First-principles data

AlNb in Fd-3m | r2SCAN | conventional cell volume (16 atoms) 266.0 Å³
Al<sub>2</sub>GaScN<sub>4</sub> in P3m1 | PW91 | conventional cell volume (8 atoms) 95.01 Å³
LiLaSi<sub>3</sub> in I4mm | PBE | cell volume V (Z = 2) 190.2 Å³ | volume per atom 19.02 Å³
Sc<sub>3</sub>BBi in Pm-3m | PBEsol | unit cell volume 99.07 Å³ | number of atoms in the cell 5
TaSc<sub>4</sub>N<sub>5</sub> in R-3m | r2SCAN | unit-cell volume (hexagonal axes) 333.6 Å³ | number of atoms in the cell 30 | volume per atom 11.12 Å³
Sr8NiMn2N8 in C2/m | r2SCAN | volume of the unit cell (38 atoms) 712.9 Å³
GaTaO4 in Pbcn | r2SCAN | conventional cell volume (Z = 4) 253.2 Å³
RuWO5 in Amm2 | PBEsol | unit cell volume (14 atoms) 178.2 Å³
tantalum monocarbide in P6<sub>3</sub>/mmc | PBEsol | unit cell volume 51.56 Å³ | number of formula units Z 2
W<sub>3</sub>Ta in Fm-3m | PBEsol | volume of the conventional unit cell (16 atoms) 257.0 Å³ | volume per atom 16.06 Å³
Sm2O3 in P-3m1 | PBEsol | unit cell volume 69.95 Å³ | number of atoms in the cell 5 | volume per atom 13.99 Å³
AlNO4 in P21 | PBEsol | unit cell volume 133.1 Å³ | number of formula units Z 2 | volume per atom 11.10 Å³
Bi2In2Se3Te3 in R3m | r²SCAN+rVV10 | unit cell volume (hexagonal axes) 906.4 Å³ | number of formula units Z 3 | volume per atom 30.21 Å³
HfGeN2 in P4/mmm | RPBE | unit-cell volume (Z = 1) 48.77 Å³ | volume per atom 12.19 Å³
CsBSe3 in P21/c | r2SCAN | conventional cell volume (20 atoms) 595.0 Å³
PdV<sub>8</sub> in I4/mmm | SG4 | unit cell volume 236.9 Å³ | number of atoms in the cell 18 | volume per atom 13.16 Å³
InLi<sub>3</sub>F<sub>6</sub> in R3 | PBE | unit cell volume (hexagonal axes) 337.2 Å³ | number of atoms in the cell 30
FeKRbO<sub>3</sub> in P-1 | r²SCAN+U | cell volume 194.8 Å³ | number of formula units Z 2 | volume per atom 16.23 Å³
AlIn<sub>2</sub>Sb<sub>3</sub> in P3m1 | LAK | unit cell volume (Z = 1) 210.9 Å³
Te<sub>2</sub>Se in R3m | MACE-MPA-0+D3(BJ) (machine-learned potential) | unit cell volume (hexagonal axes, Z = 3) 262.9 Å³ | volume per atom 29.21 Å³
AlFeNaF<sub>7</sub> in Imma | r²SCAN+U | unit-cell volume (Z = 4) 542.4 Å³
Mg4RhNi in I422 | MACE-MPA-0 (machine-learned potential) | unit cell volume 217.3 Å³ | number of formula units Z 2
MoWCSi in P3m1 | r2SCAN | unit-cell volume 50.06 Å³ | number of atoms in the cell 4
NbRuK<sub>2</sub>O<sub>6</sub> in Fm-3m | r2SCAN | cell volume 488.4 Å³ | number of formula units Z 4